DFT results

According to HSE06 with spin–orbit coupling, free holes in Sr$_{2}$Cu$_{2}$ZnO$_{2}$Se$_{2}$ in I4/mmm has a Seebeck coefficient at 300 K and a carrier concentration of 1e+18 cm⁻³ of 533 μV/K, a Seebeck coefficient at 300 K and a carrier concentration of 1e+19 cm⁻³ of 338 μV/K, a Seebeck coefficient at 300 K and a carrier concentration of 1e+20 cm⁻³ of 163 μV/K and a Seebeck coefficient at 300 K and a carrier concentration of 1e+21 cm⁻³ of 62 μV/K.

According to r²SCAN, NiRuZnGe in Pmmm has a width of the hyperbolic region of 0.00 eV and an interband ε$_{2}$ averaged over 800–2500 nm of 24.

At the HSE level, AgIrO3 in P-1 shows a maximum absolute local magnetic moment on Ir (atomic-sphere integration) of 0.74 μ_B and a maximum absolute local magnetic moment on O (atomic-sphere integration) of 0.31 μ_B.

At the r²SCAN+rVV10 level, PbPo in Fm-3m shows an E$_{hull}$ of 0.0 meV/atom, a cohesive energy of 3.11 eV per atom, a volumetric mass density of 9.54 g cm⁻³ and a DFT+SOC formation energy of -0.203 eV per atom. In experiments on it, the density is 9.6 g/cm³ (halite).

At the HSE level, Na$_{3}$Ba$_{2}$PaS$_{6}$ in C2/m shows a calculated energy gap of 3.25 eV.

At the r²SCAN+U level, Sr2CrO4 in P21/m shows an E$_{hull}$ of 86 meV/atom and a volumetric mass density of 4.56 g cm⁻³.

According to r²SCAN+rVV10, Ag$_{3}$Sn$_{3}$Ge$_{2}$P$_{6}$ in I-43m has a heat of formation of -0.01 eV per atom.

At the r²SCAN level, Cu$_{2}$AuGa in I-4m2 shows a Cu 3d PDOS per atom integrated over occupied states of 9.8, a band center ε_3d − E$_{F}$ of occupied Cu states of -3.04 eV, an Au 5d PDOS per atom integrated over occupied states of 9.6, a band center ε_5d − E$_{F}$ of occupied Au states of -5.54 eV, a Ga 4s PDOS per atom integrated over occupied states of 1.4 and a band center ε_4s − E$_{F}$ of occupied Ga states of -7.12 eV.

According to r²SCAN+rVV10, CsRb$_{2}$CaBr$_{5}$ in Immm has an E$_{hull}$ of 27 meV/atom, a cohesive energy of 3.45 eV per atom and a volumetric mass density of 3.47 g cm⁻³.

At the GGA-PBEsol level, V$_{2}$CO in P4/mmm (remark: not the ground state) shows an elastic stiffness coefficient c$_{12}$ of 329.3 GPa, an elastic stiffness coefficient c$_{13}$ of 96.54 GPa, an elastic stiffness coefficient c$_{33}$ of 601.0 GPa, an elastic stiffness coefficient c$_{44}$ of 104.9 GPa, a largest single-site spin moment (m$_{max}$) of 0.482 μ_B and a Hill-averaged Poisson ratio of 0.290.

According to r²SCAN+U+rVV10, Cs$_{2}$KCu$_{2}$Br$_{6}$ in C2/m has a volume magnetization μ$_{0M}$ of 0.030 T and a spin polarisation at the Fermi level of -100 %.

According to r²SCAN, Mg$_{3}$Ni$_{2}$PtIn$_{3}$ in P-62m has a bare intraband plasma frequency ħω_p of 4.73 eV, a lowest bare plasma energy over all polarisations of 4.32 eV, an energy of the lowest-lying plasmon of 12.58 eV, a plasmonic figure of merit −ε′/ε″ at 633 nm of 0.11, an opaque-surface solar absorptance α$_{sol}$ of 35 % and a luminous transmittance of a 10 nm thick film of 23 %.

At the HSE level, Cu$_{3}$TiO$_{4}$ in P2$_{1}$/c shows a calculated minimum direct band gap of 2.27 eV.

According to r²SCAN+rVV10, YBiPdSe$_{3}$ in Cmcm has a CIE 1976 lightness of 72, an a* (CIELAB colour) of 0.00, a b* of 0.00 and a CIELAB chroma of 0.00.

According to r²SCAN, NbVGaC in P6$_{3}$mc has a R(450 nm) of 53 %, a R(550 nm) of 50 %, a R(633 nm) of 47 % and a R(650 nm) of 46 %.

According to r²SCAN, non-crystalline Mo$_{0.72}$Ti$_{0.16}$Nb$_{0.12}$ (remark: a learned potential made the glass; some cells are partly ordered; not converged) has a thermoelectric power (TEP) at 300 K of 2.4 μV/K.